Computed values

NiSi (P2_13), lattice fixed to that of NiGe
functional: DFT-HSE06
softest optical mode frequency at q = 0 (negative if unstable): 80.91 cm⁻¹

antifluorite Be2C
functional: DFT-r2SCAN
elastic tensor component C11: 606 GPa
elastic tensor component C12: 7.5 GPa
elastic tensor component C44: 211 GPa

SrGeSb2O8 (C2/m)
functional: DFT-PBEsol
B0: 51 GPa

Ca2Ag7Al12 (P-6)
functional: DFT-r2SCAN
⟨q_Bader⟩(Ca): 1.40 e
⟨q_Bader⟩(Ag): -2.14 e
⟨q_Bader⟩(Al): 1.01 e

Hg3AsSe4Br (P6_3mc)
functional: r²SCAN+rVV10
average second-order on-site IFC of Hg atoms: 73 N/m
average second-order on-site IFC of As atoms: 158 N/m
average second-order on-site IFC of Se atoms: 120 N/m
average second-order on-site IFC of Br atoms: 29 N/m

Li6CrO5Br (I-4m2)
functional: r²SCAN+U
net magnetic moment μ: 0.08 μB per atom

Al4AsSb3 (P-4m2), -2% uniaxial strain along [100]
functional: DFT (LDA)
average volume per atom: 26.8 Å3/atom

TiIn2AlO6 (R3), +1% biaxial strain in the (0001) plane
functional: DFT-r2SCAN
net magnetic moment μ: 0.09 μB per atom